First-principles data

[r2SCAN meta-GGA] orthorhombic Ni2MnZr2 in Immm, no. 71: modulus of the manganese nuclear quadrupole coupling e²Qq/h = 58.4 MHz, maximum manganese nuclear quadrupole resonance (NQR) frequency = 17.0 MHz, EFG tensor eigenvalue Vzz for Ni = 3.69 ×10²¹ V/m², η of the EFG at Ni = 0.53, modulus of the nickel nuclear quadrupole coupling e²Qq/h = 14.4 MHz, maximum nickel nuclear quadrupole resonance (NQR) frequency = 7.55 MHz
[r2SCAN meta-GGA] orthorhombic Rh6Mn5Ge in Immm, no. 71: volume per atom = 13.9 Å3/atom
[r²SCAN with HSE06's shift] non-crystalline Si0.6Al0.25B0.15O0.863N0.625 (remark: a learned potential made the glass): calculated Tauc gap energy ET = 5.323 eV, index of refraction at 633 nm = 1.736
[r2SCAN meta-GGA] MnInCr4S8 in F-43m, at 300 K: median MFP of heat-carrying phonons = 130 nm, median group velocity vg of the heat carriers = 2.9 km/s, thermal-conductivity-weighted median phonon lifetime = 37 ps
[r²SCAN+rVV10] monoclinic UHg3Se2Cl6 in C2/m, no. 12: size of the spin moment per uranium atom with spin-orbit interaction included = 1.75 Bohr magnetons, net spin magnetisation including spin-orbit coupling = 1.88 μB per formula unit
[r²SCAN shifted to the HSE06 gap] triclinic Au5BiS4 in P-1, no. 2: zero-frequency electronic refractive index = 3.39, ε∞ = 11.5, index of refraction at 589 nm = 3.72, Δn (long-wavelength limit) = 0.333, birefringence at 589 nm = 0.492, threshold energy for direct absorption of 1 per micrometer = 0.93 eV
[r2SCAN meta-GGA] orthorhombic AgSbOS in Pbcm, no. 57: nearest-neighbour bond length d(Sb–O) = 2.07 angstrom, nearest-neighbour bond length d(Sb–S) = 2.45 angstrom, nearest-neighbour bond length d(Ag–S) = 2.48 angstrom
[r2SCAN meta-GGA] tetragonal CoMnLaSi2 in P4/nmm, no. 129: mass density = 5.92 g/cm³, E_hull (compound itself excluded from the hull) = -6 meV per atom, atomization energy per atom = 4.89 eV atom⁻¹, electronic DOS g(EF) = 0.52 per eV per atom
[HSE06+SOC] Mg0.125Zn0.875O/Cd0.25Zn0.75O on Cd0.25Zn0.75O(0001) (remark: this method failed a lab check: barrier for holes): band offset VBM(first layer) − VBM(second layer) = -0.185 eV
[r2SCAN meta-GGA] tetragonal PdSrGeN in P4/nmm, no. 129: incompressibility = 101 GPa
[r2SCAN meta-GGA] La2Rh3GeSi4 in P-4m2: free-carrier plasma energy without interband screening = 4.10 eV, lowest principal unscreened plasma frequency = 1.83 eV, lowest plasmon energy = 15.79 eV, plasmonic figure of merit −ε′/ε″ at 633 nm = 0.21, fraction of incident sunlight absorbed by an opaque specimen = 42 %, daylight transmittance of a 10 nm film = 32 %
[r²SCAN+U+rVV10] cubic MoAgFr2Cl6 in Fm-3m, no. 225: total magnetic moment per atom = 0.00 μ_B/atom
[r2SCAN meta-GGA] LaNiPdAl in R3m: per-atom electron population of the occupied Pd(4d) states = 9.3, barycentre of the filled part of the Pd 4d band referenced to the Fermi energy = -3.76 eV, per-atom electron population of the occupied Al(3p) states = 2.2, barycentre of the filled part of the Al 3p band referenced to the Fermi energy = -2.78 eV
[r²SCAN+U] trigonal NpNiYO6 in P-31c, no. 163: nearest-neighbour bond length d(Np–O) = 2.01 angstrom, nearest-neighbour bond length d(Ni–O) = 2.06 angstrom, nearest-neighbour bond length d(Y–O) = 2.28 angstrom
[r²SCAN+SOC] monoclinic Mg3Ba2F10 in C2/m, no. 12, electrons: 300 K Seebeck coefficient when doped to 1e+18 carriers per cubic centimeter = -409 μV/K, 300 K Seebeck coefficient when doped to 1e+19 carriers per cubic centimeter = -218 μV/K, 300 K Seebeck coefficient when doped to 1e+20 carriers per cubic centimeter = -71 μV/K
[r²SCAN+rVV10] trigonal In3CsBr8 in P-3m1, no. 164: heat of formation = -1.06 eV atom⁻¹